titanium monotelluride (F-43m) was studied in PBEsol (remark: another spin order may be lower), where its net moment equals 2.00 μB/formula unit.

Pd6FeMn (Fm-3m) was studied in AM05 (remark: another spin order may be lower), where its net moment equals 8.6 μB/formula unit.

Ca2SbI (I41/amd) was studied in rev-vdW-DF2, where its net moment equals 0.00 μB/formula unit.

SrB2C2 (P4/mbm) was studied in r2SCAN+rVV10, where its net moment equals 0.00 μB/formula unit.

Within r2SCAN, Ni2SbAsO8 (Imm2) (remark: another spin order may be lower) is found to have a net moment of 2.00 μB/formula unit.

Within PBEsol, MoPO5 (P4/n) is found to have a net moment of 1.00 μB/formula unit.

Co2P5O16 (P2/c) was studied in HSE06, where its net moment equals 9.00 μB/formula unit.

Within r2SCAN, Cd2PI (I-42d) is found to have a net moment of 0.00 μB/formula unit.